When SnCoTi (No. 216) is calculated with GGA-PBEsol, the unit cell volume (Z = 4) is 202.4 Å³.

We ran r²SCAN+U on Rh15FeO24 (No. 1) and found that its unit cell volume (40 atoms) is 413.6 Å³ and its volume per atom is 10.34 Å³.